Computed values

Task: estimate the r2SCAN+U result for a UGeO4(101) slab (space group No. 141) (on: cation).
Answer: adsorption energy of CO at a cation site -0.32 eV, adsorption energy of H2O at a cation site -0.79 eV and cation-site adsorption energy of CO relative to that of H2O 0.47 eV